Computed values

According to r²SCAN, Ca3Mg [P4/mmm] has a dip position in the reflection spectrum of 420 nm and a reflectivity at the bottom of the spectral dip of 51 %. According to r²SCAN+rVV10, TiTe3 [P21/m] has a dip position in the reflection spectrum of 630 nm and a reflectivity at the bottom of the spectral dip of 43 %. According to r²SCAN, rhombohedral Sc3HfRh4 [R-3m] has a dip position in the reflection spectrum of 420 nm and a reflectivity at the bottom of the spectral dip of 30 %. According to r²SCAN, trigonal SrPt2ZnGa2 [P-3m1] has a dip position in the reflection spectrum of 450 nm and a reflectivity at the bottom of the spectral dip of 40 %. According to r²SCAN, hexagonal Y3IrGa3Si2 [P-62m] has a dip position in the reflection spectrum of 570 nm and a reflectivity at the bottom of the spectral dip of 47 %. According to r²SCAN, cubic NaDyPd6O8 [Pm-3] has a dip position in the reflection spectrum of 500 nm and a reflectivity at the bottom of the spectral dip of 30 %. According to r²SCAN, cubic MgPdCuGa [F-43m] has a dip position in the reflection spectrum of 520 nm and a reflectivity at the bottom of the spectral dip of 17 %. According to r²SCAN, LaPd4Ag [F-43m] has a dip position in the reflection spectrum of 600 nm and a reflectivity at the bottom of the spectral dip of 48 %. According to r²SCAN, rhombohedral Sc2GeAs [R-3m] has a dip position in the reflection spectrum of 530 nm and a reflectivity at the bottom of the spectral dip of 37 %. At the r²SCAN level, tetragonal MgW2Rh9 [P4/mmm] shows a dip position in the reflection spectrum of 610 nm and a reflectivity at the bottom of the spectral dip of 64 %. At the r²SCAN level, hexagonal LaY3 [P63/mmc] shows a dip position in the reflection spectrum of 670 nm and a reflectivity at the bottom of the spectral dip of 54 %. At the r²SCAN level, Mg3MoPd12 [P4/mmm] shows a dip position in the reflection spectrum of 570 nm and a reflectivity at the bottom of the spectral dip of 58 %.